Within r2SCAN, tetragonal WFe3Co8Ga4 [P4/mmm, tetragonal] is found to have a magnetic moment per formula unit of 18.04 μB.
Na2Li2Mg2Sn6B9N9Se16 [P-6m2] was studied in r2SCAN+rVV10, where its magnetic moment per formula unit equals 0.00 μB.
FeNiAl5 [Cmcm] was studied in r2SCAN, where its magnetic moment per formula unit equals 0.00 μB.
Within r2SCAN, monoclinic Cu3Ga2IrO6 [C2/m, monoclinic] is found to have a magnetic moment per formula unit of 0.00 μB.
Within r2SCAN, Ce3NiS6 [Cmc21] is found to have a magnetic moment per formula unit of 0.00 μB.
Within r2SCAN+U, orthorhombic Co2O3 [Pbcn, orthorhombic] is found to have a magnetic moment per formula unit of 0.00 μB.
tetragonal Co2NiAl3 [P4/mmm, tetragonal] was studied in r2SCAN, where its magnetic moment per formula unit equals 0.00 μB.
Within AM05, trigonal Zr3CrIn2C2 [P3m1, trigonal] (remark: another spin order may be lower) is found to have a magnetic moment per formula unit of 1.67 μB.
orthorhombic Ni5CuAu3 [Imm2, orthorhombic] was studied in PBEsol (remark: another spin order may be lower), where its magnetic moment per formula unit equals 1.86 μB.
orthorhombic HfNbSn [Cmce, orthorhombic] was studied in r2SCAN, where its magnetic moment per formula unit equals 0.00 μB.
orthorhombic YAl3C3 [Pbca, orthorhombic] was studied in r2SCAN, where its magnetic moment per formula unit equals 0.00 μB.
orthorhombic Mn3Co3In2N2 [Pmmm, orthorhombic] was studied in PBEsol (remark: another spin order may be lower), where its magnetic moment per formula unit equals 6.46 μB.
Within r2SCAN, Sc4In2O9 [P-3c1] is found to have a magnetic moment per formula unit of 0.00 μB.
tetragonal FePt2Ni [P4/mmm, tetragonal] was studied in LDA, where its magnetic moment per formula unit equals 4.73 μB.
monoclinic CrSi31O64 [C2, monoclinic] was studied in r2SCAN (remark: the magnetic order is undecided), where its magnetic moment per formula unit equals 2.00 μB.
rhombohedral Sr2Cu3 [R-3m, rhombohedral] was studied in r2SCAN, where its magnetic moment per formula unit equals 0.00 μB.